Q: What does r2SCAN+rVV10 give for BaSrPtZn (R3m, #160)?
A: The interband imaginary permittivity ε″ at 3 eV is 3.3 and the interband imaginary permittivity ε″ at 5 eV is 2.5.